Simulation summary

With r2SCAN, we obtain for stranskiite (CuZn$_2$(AsO$_4$)$_2$) an electrons per atom (filled shells, Cu 3d) of 9.2, a band centre from the valence band top (filled shells, Cu 3d) of -1.87 eV, an electrons per atom (filled shells, Zn 3d) of 9.9, a band centre from the valence band top (filled shells, Zn 3d) of -4.24 eV, an electrons per atom (filled shells, As 4s) of 0.5 and a band centre from the valence band top (filled shells, As 4s) of -9.14 eV.
With r²SCAN+rVV10, we obtain for Mn$_2$CrVTe$_6$ [R3, no. 146] an electrons per atom (filled shells, Te 5s) of 1.8, a band centre from the Fermi level (filled shells, Te 5s) of -11.40 eV, an electrons per atom (filled shells, Te 5p) of 4.5 and a band centre from the Fermi level (filled shells, Te 5p) of -3.01 eV.
Calculations on BaMn2O4(O2)2 [Fddd] with r2SCAN yield a volume of 13.4 Å³ per atom.
Calculations on Ca$_3$ZnN$_2$O [P4/mmm, no. 123] with vdW-DF2 yield a formation energy of -1.80 eV per atom.
In the lab, Dy (P63/mmc) shows a longitudinal speed of sound of 3000 m/s, or 3 km/s (hcp), a transverse speed of sound of 1720 m/s and a Debye temperature of 182 K. Calculations on hcp Dy [P6$_3$/mmc, no. 194] with LDA yield a longitudinal speed of sound of 2.93 km/s, a transverse speed of sound of 1.66 km/s and a Debye temperature of 180 K.
With r²SCAN + spin-orbit coupling, we obtain for electron carriers in AgCdInS$_3$ [Cm, no. 8] (remark: The undoped crystal's own electrons and holes change the coefficient by 10 μV/K or more up to 10¹⁸ per cm³ at 900 K, and the second set's often at heavier doping and lower temperature too. Those values hang on the gap, and on giving electrons and holes the same relaxation time. r2SCAN usually makes a gap too narrow. HSE06 gives these bands a gap of 1.25 eV) a Seebeck coefficient at 300 K (doping 1e+18 per cm³) of -244 μV/K, a Seebeck coefficient at 300 K (doping 1e+19 per cm³) of -90 μV/K and a Seebeck coefficient at 300 K (doping 1e+20 per cm³) of -27 μV/K.
With r2SCAN, we obtain for Ni$_3$Zn$_2$In [P4/mmm, no. 123] a width of hyperbolic range of 0.00 eV and a mean interband ε2 from 800 to 2500 nm of 18.
Calculations on C$_{10}$H$_4$N$_2$S$_4$ [P2$_1$/c, no. 14] with r²SCAN+rVV10 yield a field gradient Vzz (N) of -7.38 ×10²¹ V/m², a field gradient's asymmetry (N) of 0.60, a quadrupole coupling size (N) of 3.65 MHz and a highest NQR line (N) of 3.28 MHz.
Calculations on Sr$_5$MnS$_6$ [C2/m, no. 12] with r²SCAN+rVV10 yield a Neel temperature of 2.1 K, a mean field temperature of 3.0 K, a Curie Weiss temperature of -3.5 K and a magnon bandwidth of 0.33 meV.
With r2SCAN, we obtain for Pd$_2$AgS [P2$_1$/c, no. 14] a field gradient Vzz (Ag) of -2.06 ×10²¹ V/m², a field gradient's asymmetry (Ag) of 0.39, a field gradient Vzz (S) of 4.70 ×10²¹ V/m², a field gradient's asymmetry (S) of 0.50, a quadrupole coupling size (S) of 7.89 MHz and a highest NQR line (S) of 4.11 MHz.
Calculations on RbSr2Nb3O10 [P4/mmm] with DD-RSH-CAM with spin-orbit coupling yield a theoretical excess of the least direct gap over the band gap by DD-RSH-CAM of 0.46 eV.
With r2SCAN, we obtain for a self-trapped hole in CaF2 [Fm-3m] a trapping energy of 1.76 eV, a level above valence band of 4.65 eV, a distortion energy of 2.89 eV and a hopping barrier of 0.17 eV.
Calculations on AgAlO$_2$ [Pna2$_1$, no. 33] (+1.2% shear strain between [001] and [010]) with r2SCAN yield a static dielectric constant of 8.8.
Calculations on YCoMnF7 [P21/c] with r²SCAN+U yield a density of 4.48 g/cm³ and an energy above competing phases of 15 meV/atom.
Calculations on a freestanding sheet of GeBiTe$_3$ [P$\bar{3}$1m, no. 162] (2 layers) with rVV10 yield a hole mass (harmonic mean over directions) of 0.464 m_e.
With PBEsol+DMFT, we obtain for VZrPt$_2$S$_8$ [P3m1, no. 156] (at 1.5 GPa) a largest lasting moment of a d shell in the paramagnet of 1.148 μB, a largest instantaneous moment of a d shell of 2.007 μB and a mass enhancement of the quasiparticles of 1.988.